According to r2SCANh, CrO2 [Pnma] has a net moment of 2.00 μB/formula unit.
According to r2SCAN, Ta3Ti9NaC8O6 [P31m, no. 157] has a total spin moment per formula unit of 0.00 μB.